Sr4SnS5 (I4) | r²SCAN+rVV10 | vibrational entropy at 50 K: 41 J/(mol K) | vibrational entropy at 100 K: 126 J/(mol K) | vibrational entropy at 200 K: 264 J/(mol K) | vibrational entropy at 298 K: 356 J/(mol K) | vibrational entropy at 600 K: 525 J/(mol K) | vibrational entropy at 1000 K: 651 J/(mol K)